compound; space group; functional; result
TiTa4W3; R3m; DFT-r2SCAN; "volume of the conventional unit cell (hexagonal axes) 405.8 Å³; number of atoms in the cell 24; volume per atom 16.91 Å³"
Hf₂Zr₄TiNbO₁₆; Imm2; DFT-PBEsol; unit-cell volume (48 atoms) 586.6 Å³